Calculated properties

We ran PBE on HfTiSi4 (space group F222) and found that its cell volume V is 368.0 Å³ and its number of formula units Z is 4.

When Mg2Sc2Si2O (space group I4/mmm, no. 139) is calculated with PBEsol, the cell volume V is 248.0 Å³ and the number of formula units Z is 2.